First-principles data

Crystal & Space group & Case & Theory & Remark & Result \\
\hline
CsCl-type ruthenium monosilicide & - & dilute limit of Ge doping & DFT (r2SCAN) & it replaces Si & heat of solution at saturation 0.25 eV; change of volume 2.6 Å³ per solute atom \\
WC-type NbN & P-6m2 & dilute B solute on N's site & DFT (r2SCAN) & - & heat of solution at saturation 2.19 eV; change of volume 2.7 Å³ per solute atom \\
hafnium indium carbide MAX phase & - & dilute limit of Cu doping & DFT (r2SCAN) & it replaces In & heat of solution at saturation 1.16 eV; change of volume -3.7 Å³ per solute atom \\
Fe₂AlB₂ MAB phase & - & dilute limit of Si doping & DFT (r2SCAN) & it replaces Al & heat of solution at saturation 0.51 eV; change of volume -2.2 Å³ per solute atom \\
rock-salt HfN & Fm-3m & dilute Cu solute & DFT (r2SCAN) & it replaces Hf & heat of solution at saturation 2.16 eV; change of volume -1.2 Å³ per solute atom \\
ZrCu₄Ag & F4̄3m, No. 216 & dilute limit of Mn doping & DFT (r2SCAN) & it replaces Ag & heat of solution at saturation 0.19 eV; change of volume -0.4 Å³ per solute atom; solute moment 4.1 μB \\